Cu2Si (Immm, no. 71)
functional: DFT-PBEsol
lowest zone-centre optic mode frequency (negative when imaginary): 148.3 cm-1
λ_ep: 0.416
conduction-electron mean free path at 300 K: 11.45 nm

Hg2SnPbP4 (I-4)
functional: DFT-PBEsol
lowest zone-centre optic mode frequency (negative when imaginary): 34.56 cm-1

CuAl2-type FeGe2
functional: DFT-HSE06
remark: doubtful
lowest zone-centre optic mode frequency (negative when imaginary): 125.1 cm-1

CsNaCdO2 (C2/m, no. 12)
functional: DFT-PBEsol
lowest zone-centre optic mode frequency (negative when imaginary): 32.20 cm-1

Ni2Co3Pd (P-6m2)
functional: DFT-r2SCAN
lowest zone-centre optic mode frequency (negative when imaginary): 64.06 cm-1

Cs2TlCl3 (Immm, no. 71), +1.5% biaxial strain in the (001) plane
functional: PET-OMAD-S+D3(BJ) (machine-learned potential)
lowest zone-centre optic mode frequency (negative when imaginary): -52.43 cm-1

GaAl3PAs3 (Cm, no. 8)
functional: DFT-PBEsol
lowest zone-centre optic mode frequency (negative when imaginary): 66.74 cm-1
average electronic part of the relative permittivity: 9.993
directionally averaged long-wavelength refractive index: 3.161

SrCoO6I (P312, no. 149), on the lattice of SrRhO6I
functional: PBEsol+U
lowest zone-centre optic mode frequency (negative when imaginary): 113.0 cm-1

AuAgCl6 (P312, no. 149), +1.12% shear strain between [0001] and [1-100]
functional: DFT-r2SCAN
lowest zone-centre optic mode frequency (negative when imaginary): 46.93 cm-1

NiAgCu2 (R-3m, no. 166)
functional: PET-OMat-S (machine-learned potential)
lowest zone-centre optic mode frequency (negative when imaginary): 62.69 cm-1

Ba2SeH2 (I4/mmm, no. 139), -0.5% biaxial strain in the (100) plane
functional: HISS
lowest zone-centre optic mode frequency (negative when imaginary): 74.36 cm-1

Rb4RuO4 (C2/m)
functional: DFT-HSE06
lowest zone-centre optic mode frequency (negative when imaginary): 71.38 cm-1